calcite-type AlBO3 (R-3c) (temperature: 300, grain: 20) was studied in DFT-PBEsol, where its lattice thermal conductivity along c at 300 K by the Boltzmann equation in PBEsol equals 39.28 W/(m K).